K2Ti2O5 (#12); r2SCAN; volume per atom: 15.6 Å3/atom
LiNiPt2O6 (#12); r²SCAN+U; shortest Ni–O distance: 1.93 angstrom; shortest Pt–O distance: 1.99 angstrom; shortest Li–O distance: 2.17 angstrom